First-principles data

r2SCAN with spin–orbit coupling run on perovskite SnCaO3, conduction electrons finished: highest power factor over relaxation time (300 K) = 2.7 ×10¹⁰ W/(m K² s), highest power factor over relaxation time (600 K) = 7.4 ×10¹⁰ W/(m K² s), highest power factor over relaxation time (900 K) = 13 ×10¹⁰ W/(m K² s)
r2SCAN+rVV10 run on Zn2Ag2KCl7 (R32, #155) finished: volume = 34.5 Å³/atom
DFT (r2SCAN) run on Cu2MgSiSe2S2 (Fmm2) (remark: signs depend on the cell's orientation) finished: electrons' part of the Pockels coefficient (r51) = 0.36 pm/V, electrons' part of the Pockels coefficient (r42) = -0.57 pm/V, electrons' part of the Pockels coefficient (r33) = -0.72 pm/V, electrons' part of the Pockels coefficient (r23) = -0.61 pm/V, electrons' part of the Pockels coefficient (r13) = 0.40 pm/V
DFT (r2SCAN) run on Ba2Al (C2/m) finished: shortest distance between two atoms = 2.754 Å
HSE06 with spin–orbit coupling run on CsAlS2O8 (P-3m1, #164), p-type carriers finished: highest power factor over relaxation time (300 K) = 29 ×10¹⁰ W/(m K² s), highest power factor over relaxation time (600 K) = 33 ×10¹⁰ W/(m K² s), highest power factor over relaxation time (900 K) = 32 ×10¹⁰ W/(m K² s)
r2SCAN+rVV10 run on Ga5La10Br4 (I4/mcm, #140) finished: magnetisation = 0.005 T, spin polarisation at Fermi level = 10 %
r2SCAN+rVV10 with HSE06 band edges run on CdTe (P6422), I on Te's site, in the growth that favours it most finished: formation energy with Fermi level at valence band top (charge +1) = -0.48 eV, formation energy with Fermi level at valence band top (charge 0) = 0.44 eV
DFT (r2SCAN) run on Hf2TiN3 (I4/mmm) finished: plasma frequency = 6.83 eV, rms Fermi velocity = 7.58 ×10⁵ m/s, resistivity times mean free path = 8.33 ×10⁻¹⁶ Ω m², lowest plasma frequency = 3.73 eV, highest plasma frequency = 7.95 eV, resistivity times mean free path along best axis = 6.38 ×10⁻¹⁶ Ω m²
DFT (r2SCAN) run on BeRhKH6 (P312, #149) finished: energy above hull = 43 meV/atom, cohesive energy = 2.91 eV/atom, density = 2.78 g/cm³
DFT (r2SCAN) run on SrCoSb (P63/mmc) (remark: doubtful: the run may have ended in a false, metastable or unconverged electronic or spin state) finished: formation energy = -0.34 eV/atom
DFT (r2SCAN) run on Rh3Ba2O8 (C2/m, #12) finished: calculated band gap = 0.34 eV
r2SCAN+rVV10 with HSE06 band edges run on BaLaAuTeSe2 (Cmcm), N on Se's site (remark: further charges may be stable) finished: transition level above valence band (0/-1) = 0.21 eV, transition level below conduction band (0/-1) = 1.55 eV
SG4 run on Sn7S2Se2Te3 (R-3m) finished: volume = 27.0 Å³/atom
DFT (r2SCAN) run on Cu7LaO12 (Im-3, #204), (2 1 1) facet, O-terminated, with LaCu3 beneath finished: work function = 4.59 eV
DFT (r2SCAN) run on CeB2C (R-3m) finished: rms displacement along one axis at 0 K (Ce) = 0.031 Å, rms displacement along one axis at 0 K (B) = 0.057 Å, rms displacement along one axis at 0 K (C) = 0.055 Å
r2SCAN with HSE06 band edges run on ordered Sr0.25Ca0.75HfO3 (Pm, #6), Ce_Ca, site 1b at 0.98 0.5 0.91, in the growth that favours it most finished: formation energy with Fermi level at valence band top (charge +2) = -7.48 eV, formation energy with Fermi level at valence band top (charge +1) = -4.74 eV, formation energy with Fermi level at valence band top (charge 0) = 0.86 eV, formation energy with Fermi level at valence band top (charge -1) = 7.18 eV